First-principles data

DFT-PBE predicts that Al$_4$AsP$_3$ (space group Amm2, no. 38) has a cell volume of 344.0 Å³, a number of atoms in the cell of 16 and a volume per atom of 21.50 Å³.

DFT-r2SCAN gives Y$_{11}$Ge$_{10}$ (yttrium germanide) (space group I4/mmm, no. 139) a cell volume V (84 atoms) of 1966 Å³.

PET-OMat-S (machine-learned potential) predicts that the Sr-Ca-Mg-Ag compound SrCaMg$_2$Ag$_4$ (space group Pmm2, no. 25) has a cell volume of 199.7 Å³ and a number of atoms in the cell of 8.

DFT-r2SCAN predicts that Ag$_4$Ir$_6$O$_{19}$ (silver iridium oxide) (space group Imm2, no. 44) has a volume of the unit cell (58 atoms) of 805.0 Å³ and a volume per atom of 13.88 Å³.

r²SCAN+D3(BJ)-ATM gives Br$_2$HfSe$_2$ (space group C2/m, no. 12) a unit-cell volume of 549.1 Å³, a number of atoms in the cell of 20 and a volume per atom of 27.45 Å³.

DFT-r2SCAN gives the Ni-In-Bi compound NiInBi (space group P6$_3$mc, no. 186) a conventional cell volume of 133.5 Å³ and a number of formula units Z of 2.

MS-PBEl gives the Zr-Ag-Al compound ZrAgAl$_2$ (space group P4/mmm, no. 123) a volume of the unit cell (Z = 1) of 70.66 Å³ and a volume per atom of 17.67 Å³.

DFT-r2SCAN predicts that Cs$_2$AuAlI$_6$ (cesium gold aluminum iodide) (space group P4/mmm, no. 123) has a unit cell volume (10 atoms) of 397.7 Å³.

PET-MAD-S 1.6 (machine-learned potential) predicts that As$_3$Ga$_6$NP$_2$ (space group Cm, no. 8) has a unit cell volume (24 atoms) of 474.7 Å³.

DFT-r2SCAN gives Mg2ScAl3O8 (space group Cm) a unit cell volume (Z = 2) of 255.1 Å³ and a volume per atom of 9.109 Å³.

LAK gives ZrSi (space group Cmmm) a volume of the conventional unit cell of 74.99 Å³ and a number of atoms in the cell of 4.

PET-OMAD-S (machine-learned potential) gives rutile WO2 (space group P42/mnm) a cell volume V of 65.88 Å³ and a number of atoms in the cell of 6.

DFT-PBEsol gives the Ti-Rh-Zn compound Ti$_3$RhZn$_2$ (space group P4mm, no. 99) a cell volume of 89.38 Å³ and a number of atoms in the cell of 6.

DFT-r2SCAN predicts that the Rh-Ti-Al compound RhTi$_4$Al$_5$ (space group P4/mmm, no. 123) has a conventional cell volume (10 atoms) of 155.9 Å³ and a volume per atom of 15.59 Å³.

MACE-MPA-0 (machine-learned potential) gives O$_6$TeW (space group P$\bar{3}$, no. 147) a cell volume V (24 atoms) of 307.6 Å³ and a volume per atom of 12.82 Å³.

DFT-r2SCAN predicts that RbFeBr$_4$ (rubidium iron bromide) (space group P4/mmm, no. 123) has a cell volume V of 213.6 Å³ and a number of atoms in the cell of 6.